First-principles data

crystal; symmetry; method; remark; result
rhombohedral K3SbSe4; #161; PET-OMAD-S+D3(BJ) (machine-learned potential); doubtful; "unit cell volume (hexagonal axes, Z = 6) 1370 Å³; volume per atom 28.55 Å³"
defect chalcopyrite ZnGa2Se4; I-4; r²SCAN+rVV10; -; "conventional cell volume 332.1 Å³; number of formula units Z 2"
orthorhombic WF6; -; r²SCAN+rVV10; -; cell volume (28 atoms) 378.6 Å³
ZrTi2Ir; Ama2; PET-OMat-S (machine-learned potential); -; cell volume (16 atoms) 274.8 Å³
ScCoGa; Pnma; GGA-PBE; -; "cell volume 187.0 Å³; number of atoms in the cell 12; volume per atom 15.58 Å³"
tetragonal MgPt6Sn; #123; HSE03+SOC; -; "conventional cell volume 124.9 Å³; number of formula units Z 1"
tetragonal YInN2; #123; LDA; -; "unit cell volume (Z = 1) 53.59 Å³; volume per atom 13.40 Å³"
cubic Co3Si7; #229; r²SCAN; -; "volume of the conventional unit cell 494.8 Å³; number of formula units Z 4"
beta-Si3N4; -; GFN1-xTB (tight binding); -; "unit cell volume 158.6 Å³; number of atoms in the cell 14"
tetragonal CaCu2O4; #88; AM05; -; volume of the conventional unit cell (Z = 4) 306.2 Å³
monoclinic Lu15IrO24; #5; r²SCAN; -; unit cell volume (Z = 2) 1108 Å³
orthorhombic Cd3Be12PoTe14; #44; r²SCAN+rVV10; -; "conventional cell volume 1478 Å³; number of atoms in the cell 60; volume per atom 24.64 Å³"